Simulation summary

When Li3ZnSbO5 (Cm, no. 8) (element: Sb) is calculated with PBEsol, harmonic, at constant volume, the harmonic heat capacity at 298 K by PBEsol is 194 J/(mol K). When Li3NdSb2 (P-3m1) is calculated with PBEsol, harmonic, at constant volume, the harmonic heat capacity at 298 K by PBEsol is 135.6 J/(mol K). We ran PBEsol, harmonic, at constant volume on CsYZnTe3 (Cmcm, no. 63) (element: Cs) and found that its harmonic heat capacity at 298 K by PBEsol is 146.4 J/(mol K). When YPdP (P63/mmc, no. 194) (at: A) is calculated with PBEsol, harmonic, at constant volume, the harmonic heat capacity at 298 K by PBEsol is 69.6 J/(mol K).